First-principles data

Compound; Symmetry; Functional; Result
monoclinic HgCu2SiSe3S; Cm, No. 8; PBEsol; cell volume V (16 atoms) 338.8 Å³
rhombohedral TiHf2N; R-3m, No. 166; r2SCAN; "cell volume V (hexagonal axes) 195.4 Å³; number of formula units Z 3"